Computed values

According to DFT-r2SCAN, Os$_6$La$_4$O$_{19}$ in I23, No. 197 (remark: only rough, in a semimetal) has a second-highest principal plasma energy divided by the highest of 0.80.

According to DFT-r2SCAN, Fe$_{13}$Ge$_2$ in P$\bar{1}$, No. 2 has a second-highest principal plasma energy divided by the highest of 0.95, a solar absorptance of a flat surface of 38 %, a visible light transmittance of a film 10 nm thick of 25 %, a plasmonic quality factor −ε$_1$/ε$_2$ at 633 nm of 0.15, a reflectance (633 nm) of 56 % and a difference in reflectivity between polarization directions at a wavelength of 633 nm of 2 points.

At the r2SCAN+rVV10 level, Hg3Te2S in Imm2 (remark: only rough, in a semimetal) shows a second-highest principal plasma energy divided by the highest of 0.58.

At the DFT-r2SCAN level, BiInSr in P4/nmm, No. 129 shows a second-highest principal plasma energy divided by the highest of 0.97, a solar absorptance of a flat surface of 46 %, a visible light transmittance of a film 10 nm thick of 17 %, a plasmonic quality factor −ε$_1$/ε$_2$ at 633 nm of 0.00, a reflectance (633 nm) of 53 % and a difference in reflectivity between polarization directions at a wavelength of 633 nm of 4 points.

At the DFT-r2SCAN level, TiW in Cmmm shows a second-highest principal plasma energy divided by the highest of 0.97, a solar absorptance of a flat surface of 36 %, a visible light transmittance of a film 200 nm thick of 0.00 %, a plasmonic quality factor −ε$_1$/ε$_2$ at 555 nm of 0.07, a reflectance (555 nm) of 51 % and a difference in reflectivity between polarization directions at a wavelength of 555 nm of 5 points.

According to r2SCAN+rVV10, Lu6FeBi2 in P-62m has a second-highest principal plasma energy divided by the highest of 0.93, a solar absorptance of a flat surface of 51 %, a visible light transmittance of a film 10 nm thick of 32 %, a plasmonic quality factor −ε$_1$/ε$_2$ at 633 nm of 0.00, a reflectance (633 nm) of 42 % and a difference in reflectivity between polarization directions at a wavelength of 633 nm of 8 points.

According to DFT-r2SCAN, Cu2Ge in P-62m has a second-highest principal plasma energy divided by the highest of 0.75, a solar absorptance of a flat surface of 26 %, a visible light transmittance of a film 10 nm thick of 22 %, a plasmonic quality factor −ε$_1$/ε$_2$ at 633 nm of 0.76, a reflectance (633 nm) of 73 % and a difference in reflectivity between polarization directions at a wavelength of 633 nm of 14 points.